## VSi2N4 (space group P63/mmc), j: 0.2, double counting: fixed, bands: r2scan, kelvin: 600
r²SCAN+DMFT at 600 K with J = 0.2 eV and a fixed double counting, paramagnetic results
paramagnet's gap by DMFT: 0.0 eV
mass enhancement by DMFT: 1.43
electronic heat capacity coefficient γ by DMFT, per formula unit: 12.0 mJ/(mol K²)
paramagnet's largest lasting local moment along one axis by DMFT: 0.36 μB
largest instantaneous local moment along one axis by DMFT: 1.58 μB

## CsCl-type CaPd (space group Pm-3m)
r²SCAN results
volume: 21.5 Å³ per atom

## Na₃BaAs₂ (space group #71)
r²SCAN results
r2SCAN gap without the coupling: 1.23 eV

## MgSiAsP (space group #9), ordered, space group P1, 67% unlike pairs
SevenNet-0 (machine-learned potential) results
energy relative to the I212121 order: -0.670 meV/atom

## AsSeI (space group #14), mobile electrons
r²SCAN with spin–orbit coupling results
highest power factor over relaxation time (300 K): 7.7 ×10¹⁰ W/(m K² s)
highest power factor over relaxation time (600 K): 18 ×10¹⁰ W/(m K² s)
highest power factor over relaxation time (900 K): 26 ×10¹⁰ W/(m K² s)

## Fr₂Cu₂TiTe₄ (space group #21)
r²SCAN+rVV10 results
mean Bader charge (Fr): 0.76 e
mean Bader charge (Cu): 0.17 e
mean Bader charge (Ti): 1.46 e
mean Bader charge (Te): -0.83 e

## amorphous TeO2, Ti on Te's site, mean over sites
HSE06 results
remark: this method failed its lab check; a learned potential made the glass
transition level above valence band (0/-1): 2.98 eV
transition level below conduction band (0/-1): 0.94 eV
transition level above valence band (-1/-2): 2.29 eV
transition level below conduction band (-1/-2): 1.63 eV

## Mg₃NiPt₂In₃ (space group #189)
r²SCAN results
resistivity times mean free path along worst axis: 15.4 ×10⁻¹⁶ Ω m²

## Na₄Fe₂O₅ (space group #14)
r²SCAN+U results
nearest neighbours (Fe–O): 1.83 Å
nearest neighbours (Na–O): 2.24 Å

## BaAg6In6 (space group Immm)
r²SCAN results
colour CIELAB (L*): 89
colour CIELAB (a*): 0.00
colour CIELAB (b*): 3
colour CIELAB (C*): 3

## Dy₂CdS₄ (space group #227)
r²SCAN+rVV10 results
remark: 4f levels left out
calculated least direct gap: 1.47 eV
observed: band gap = 2.5 eV (spinel)

## CrF5 (space group P21)
HSE06 results
calculated least direct gap: 3.02 eV

## CuAlSeS (space group #9)
r²SCAN results
largest longitudinal e: 0.19 C/m²
largest longitudinal d: 1.8 pC/N
largest shear d: 2.6 pC/N
size of hydrostatic d: 0.7 pC/N
largest longitudinal g: 24.1 mV m/N
largest thickness coupling k2: 0.3 %

## Li₄Ca(BO₃)₂ (space group #58), mobile electrons
r²SCAN with spin–orbit coupling results
highest power factor over relaxation time (300 K): 3.5 ×10¹⁰ W/(m K² s)
highest power factor over relaxation time (600 K): 9.7 ×10¹⁰ W/(m K² s)
highest power factor over relaxation time (900 K): 17 ×10¹⁰ W/(m K² s)

## tantalum triselenide (space group #59)
r²SCAN+rVV10 results
permittivity at 633 nm (ε1): 8.8
permittivity at 633 nm (ε2): 9.3

## MoFeAs (space group #62)
r²SCAN results
largest spin moment within a sphere: 1.69 μB
best other order less best altermagnet: -9.1 meV per magnetic atom

## ZnBeSe2 (space group Pmn21)
r²SCAN+rVV10 results
volume: 19.7 Å³ per atom

## AgBi2CuO2Se2 (space group P-4m2), holes
HSE06 with spin–orbit coupling results
Seebeck coefficient at 300 K (doping 1e+18 per cm³): 582 μV/K
Seebeck coefficient at 300 K (doping 1e+19 per cm³): 386 μV/K
Seebeck coefficient at 300 K (doping 1e+20 per cm³): 203 μV/K
Seebeck coefficient at 300 K (doping 1e+21 per cm³): 92 μV/K

## PmCmV₂O₈ (space group #119)
r²SCAN results
volume: 14.2 Å³ per atom

## Pb4SnSeTe4 (space group I4mm), (110) surface, 12.7 Å film
r²SCAN results
surface energy: 0.13 J/m²

## M-niobium(V) oxide, uniaxial [110] strain of +2%, laterally clamped
CHGNet 0.3.0 (machine-learned potential) results
energy relative to the unstrained cell: 4.318 meV/atom
uniaxial stress, positive in tension: 4.480 GPa

## SrHgNiF₆ (space group #163)
r²SCAN+U results
volume: 15.6 Å³ per atom

## Sc2ZrCu4Ge4 (space group Immm)
r²SCAN results
interband ε2 (3 eV): 18
interband ε2 (5 eV): 10

## CaMg2Zn6 (space group P6/mmm)
r²SCAN results
reflectance (450 nm): 74 %
reflectance (550 nm): 74 %
reflectance (633 nm): 81 %
reflectance (650 nm): 82 %

## RhPd2Au (space group R-3m)
r²SCAN results
colour CIELAB (L*): 86
colour CIELAB (a*): 1
colour CIELAB (b*): 3
colour CIELAB (C*): 3

## RhSiTe (space group #14)
r²SCAN results
electrons per atom (filled shells, Te 5p): 4.1
band centre from the valence band top (filled shells, Te 5p): -3.42 eV

## C₁₄H₁₆O₃S (space group #2)
r²SCAN+rVV10 results
nearest neighbours (H–O): 1.01 Å
nearest neighbours (C–H): 1.08 Å
nearest neighbours (C–O): 1.23 Å
nearest neighbours (C–C): 1.36 Å
nearest neighbours (C–S): 1.74 Å

## monolayer PtS2 on Pb(111)
r²SCAN+rVV10 results
unrelaxed work of separation: 0.560 J/m²
spacing: 2.82 Å
work function of the contact: 3.93 eV
change of vacuum level on adding the sheet: 1.12 eV

## Na2IrTeO6 (space group R3)
r²SCAN results
site moments (Ir): 0.46 μB

## Ti₅RhSb₂ (space group #140)
r²SCAN results
electrons per atom (filled shells, Sb 5p): 3.8
band centre from the Fermi level (filled shells, Sb 5p): -3.87 eV

## PdCuO2 (space group R-3m)
RPA@r²SCAN results
formation energy: -0.43 eV per atom

## MgCd₃S₃Se (space group #25)
r²SCAN results
energy relative to the Pmmm order: -4.562 meV/atom